We ran r2SCAN on orthorhombic Sc<sub>3</sub>NiSn<sub>2</sub> (Pnma) and found that its electrons per atom (filled shells, Sn 5p) is 3.4 and its band centre from the Fermi level (filled shells, Sn 5p) is -2.62 eV.
We ran r2SCAN on monoclinic CeNbN<sub>3</sub> (P2<sub>1</sub>/m) and found that its electrons per atom (filled shells, Ce 5d) is 1.6, its band centre from the valence band top (filled shells, Ce 5d) is -2.95 eV, its electrons per atom (filled shells, Ce 4f) is 1.0, its band centre from the valence band top (filled shells, Ce 4f) is -1.26 eV, its electrons per atom (filled shells, Nb 4d) is 3.0 and its band centre from the valence band top (filled shells, Nb 4d) is -3.36 eV.
We ran r2SCAN on tetragonal Ti<sub>5</sub>NiSb<sub>2</sub> (I4/mcm) and found that its electrons per atom (filled shells, Ti 3d) is 3.0, its band centre from the Fermi level (filled shells, Ti 3d) is -1.54 eV, its electrons per atom (filled shells, Ni 3d) is 8.7, its band centre from the Fermi level (filled shells, Ni 3d) is -2.52 eV, its electrons per atom (filled shells, Sb 5s) is 1.5 and its band centre from the Fermi level (filled shells, Sb 5s) is -10.50 eV.
We ran r²SCAN+U on monoclinic Ba<sub>8</sub>Mn<sub>8</sub>O<sub>21</sub> (Pm) and found that its electrons per atom (filled shells, Ba 5p) is 5.9, its band centre from the valence band top (filled shells, Ba 5p) is -11.44 eV, its electrons per atom (filled shells, Mn 3d) is 4.9, its band centre from the valence band top (filled shells, Mn 3d) is -3.87 eV, its electrons per atom (filled shells, O 2p) is 5.2 and its band centre from the valence band top (filled shells, O 2p) is -2.91 eV.
We ran r2SCAN on orthorhombic V<sub>5</sub>Ru<sub>6</sub>As (Immm) and found that its electrons per atom (filled shells, V 3d) is 3.8, its band centre from the Fermi level (filled shells, V 3d) is -2.41 eV, its electrons per atom (filled shells, Ru 4d) is 7.3, its band centre from the Fermi level (filled shells, Ru 4d) is -3.19 eV, its electrons per atom (filled shells, As 4s) is 1.5 and its band centre from the Fermi level (filled shells, As 4s) is -12.95 eV.
We ran r2SCAN on monoclinic KNd(SO<sub>4</sub>)<sub>2</sub> (P2<sub>1</sub>/c) and found that its electrons per atom (filled shells, O 2p) is 4.9 and its band centre from the valence band top (filled shells, O 2p) is -2.74 eV.
We ran r2SCAN on rhombohedral Sc<sub>3</sub>Zr<sub>3</sub>TiN<sub>8</sub> (R-3m) and found that its electrons per atom (filled shells, N 2p) is 4.2 and its band centre from the Fermi level (filled shells, N 2p) is -3.68 eV.
We ran r²SCAN+rVV10 on monoclinic Ba<sub>6</sub>Sb<sub>2</sub>NSe (P2<sub>1</sub>/c) and found that its electrons per atom (filled shells, Ba 5p) is 6.0, its band centre from the Fermi level (filled shells, Ba 5p) is -14.41 eV, its electrons per atom (filled shells, Sb 5s) is 1.8, its band centre from the Fermi level (filled shells, Sb 5s) is -8.96 eV, its electrons per atom (filled shells, Sb 5p) is 4.8 and its band centre from the Fermi level (filled shells, Sb 5p) is -2.15 eV.
We ran r2SCAN on double perovskite Pb<sub>2</sub>MgTeO<sub>6</sub> (Fm-3m) and found that its electrons per atom (filled shells, Te 5p) is 1.2, its band centre from the valence band top (filled shells, Te 5p) is -5.38 eV, its electrons per atom (filled shells, O 2p) is 5.1 and its band centre from the valence band top (filled shells, O 2p) is -2.24 eV.
We ran r²SCAN+U on triclinic Na<sub>2</sub>Ni(SeO<sub>4</sub>)<sub>2</sub>·2H<sub>2</sub>O (P-1) and found that its electrons per atom (filled shells, Ni 3d) is 8.2, its band centre from the valence band top (filled shells, Ni 3d) is -1.94 eV, its electrons per atom (filled shells, H 1s) is 0.4, its band centre from the valence band top (filled shells, H 1s) is -7.08 eV, its electrons per atom (filled shells, Se 4p) is 1.4 and its band centre from the valence band top (filled shells, Se 4p) is -5.36 eV.
We ran r2SCAN on tetragonal Y<sub>3</sub>Rh<sub>2</sub> (P4/mbm) and found that its electrons per atom (filled shells, Y 4d) is 1.9, its band centre from the Fermi level (filled shells, Y 4d) is -2.09 eV, its electrons per atom (filled shells, Rh 4d) is 8.5 and its band centre from the Fermi level (filled shells, Rh 4d) is -2.34 eV.
We ran r²SCAN+rVV10 on monoclinic In<sub>4</sub>Br<sub>7</sub> (C2/c) and found that its electrons per atom (filled shells, In 5s) is 1.6, its band centre from the valence band top (filled shells, In 5s) is -2.93 eV, its electrons per atom (filled shells, In 5p) is 1.0, its electrons per atom (filled shells, Br 4p) is 5.3 and its band centre from the valence band top (filled shells, Br 4p) is -2.23 eV.
We ran r²SCAN+U on monoclinic TlCuF<sub>5</sub> (C2/c) and found that its electrons per atom (filled shells, F 2p) is 5.6 and its band centre from the valence band top (filled shells, F 2p) is -2.77 eV.
When monoclinic Ga<sub>2</sub>Te<sub>2</sub>S (Cc) is calculated with r²SCAN+rVV10, the electrons per atom (filled shells, Ga 4s) is 1.1, the band centre from the valence band top (filled shells, Ga 4s) is -7.42 eV, the electrons per atom (filled shells, Ga 4p) is 1.8, the electrons per atom (filled shells, Te 5s) is 1.7, the band centre from the valence band top (filled shells, Te 5s) is -10.88 eV and the electrons per atom (filled shells, Te 5p) is 4.2.
When Yb2Au2Pb (P4/mbm) is calculated with r2SCAN, the electrons per atom (filled shells, Pb 6s) is 1.5, the band centre from the Fermi level (filled shells, Pb 6s) is -8.61 eV, the electrons per atom (filled shells, Pb 6p) is 2.7 and the band centre from the Fermi level (filled shells, Pb 6p) is -2.33 eV.
We ran r2SCAN on Cs2MoAs2O9 (P-1) and found that its electrons per atom (filled shells, Cs 5p) is 6.0, its band centre from the valence band top (filled shells, Cs 5p) is -5.54 eV, its electrons per atom (filled shells, Mo 4d) is 3.4, its band centre from the valence band top (filled shells, Mo 4d) is -3.87 eV, its electrons per atom (filled shells, As 4s) is 0.5 and its band centre from the valence band top (filled shells, As 4s) is -8.23 eV.